1. tetragonal NiSb$_{2}$F$_{12}$ (nickel hexafluoroantimonate) (space group #122): PBE+U (remark: another spin order may be lower) total spin moment 2.00 μB/formula unit
2. orthorhombic LiSr$_{5}$Si$_{2}$Bi (space group #44): r2SCAN magnetic moment per formula unit 0.00 μB
3. In3BO3 (space group P63/m): r2SCAN total spin moment 0.00 μB per formula unit
4. tetragonal GeF$_{4}$ (germanium(IV) fluoride) (space group #141): r²SCAN+rVV10 net moment per formula unit 0.00 μB
5. orthorhombic Na$_{2}$NiAs$_{2}$ (space group #63): r2SCAN net moment 0.00 μB/formula unit
6. Be2TeSe (space group P-4m2): HSE06+D3 total spin moment per formula unit 0.00 μB
7. tetragonal Be$_{4}$HgZnP$_{4}$ (space group #115): r2SCAN net magnetic moment per f.u. 0.00 μ_B
8. Ga2Rh2U (space group No. 69): PBEsol+SOC net moment 0.00 μB/formula unit
9. L10 CoPt (space group #123): PBEsol magnetic moment 2.19 μB/formula unit
10. trigonal NaTmF$_{4}$ (space group #143): r2SCAN (remark: 4f moments left out) magnetic moment per formula unit 0.00 μB
11. orthorhombic SrBiSb (space group #63): r²SCAN+rVV10 total spin moment 0.00 μB/formula unit
12. InPt2Dy (space group No. 194): r²SCAN+rVV10 (remark: 4f moments left out) magnetic moment 0.00 μB/formula unit
13. Mg2GdAg9 (space group P63/mmc): PBE+U total spin moment per formula unit 0.00 μB
14. hexagonal UPt$_{3}$: mBEEF net moment per formula unit 1.63 μB
15. monoclinic Cs$_{2}$RbCrO$_{3}$ (space group #14): PBE+U (remark: another spin order may be lower) total spin moment 3.00 μB/formula unit
16. tetragonal CrPt (space group #123): PBEsol (remark: doubtful; other calculations of this phase find no net moment) total spin moment per formula unit 0.75 μB
17. EuAlGa3 (space group I4mm): PBE (remark: another spin order may be lower) total spin moment 6.86 μB per formula unit
18. Fe4Ir3Al (space group P21/m): r2SCAN total spin moment per formula unit 14.0 μB
19. rhombohedral CaPb$_{2}$TeO$_{6}$ (space group #148): r2SCAN net moment 0.00 μB/formula unit
20. cubic CrIn (space group #227): HISS net moment 0.00 μB/formula unit
21. hexagonal Ti$_{3}$Co$_{2}$Ga$_{3}$ (space group #189): r2SCAN total spin moment 0.00 μB/formula unit
22. orthorhombic Na$_{2}$FeGe$_{2}$O$_{6}$ (space group #43): r2SCAN (remark: another spin order may be lower) total magnetic moment 4.01 μB/formula unit
23. rhombohedral PtCo$_{2}$Ni$_{2}$Al$_{5}$ (space group #160): HSEsol (remark: doubtful; another spin order may be lower) magnetic moment 3.51 μB per formula unit
24. KAg2BiF8 (space group P-1): r2SCAN magnetic moment per formula unit 0.00 μB
25. cubic Co$_{3}$Fe (space group #221): PBE net magnetic moment 7.46 μB/formula unit
26. MoCu3Co2 (space group P-6m2): r2SCAN (remark: another spin order may be lower) net magnetic moment 3.71 μB per formula unit
27. monoclinic CoNi$_{4}$Rh$_{2}$Ir (space group #10): r2SCAN total spin moment 7.10 μB per formula unit
28. monoclinic Cs$_{3}$SnF$_{5}$ (space group #7): r²SCAN+rVV10 total spin moment 0.00 μB/formula unit
29. MnAg3Zn4 (space group P4/mmm): LDA net magnetic moment 2.60 μB per formula unit
30. tetragonal LiBeGaAs$_{2}$ (space group #115): r2SCAN magnetic moment 0.00 μB per formula unit
31. monoclinic Fe(SCN)$_{2}$ (ferrous thiocyanate) (space group #12): r²SCAN+rVV10 total spin moment 0.00 μB per formula unit
32. monoclinic MoWFe$_{2}$As$_{4}$ (space group #6): HSE06 (remark: another spin order may be lower) total magnetic moment 5.47 μB per formula unit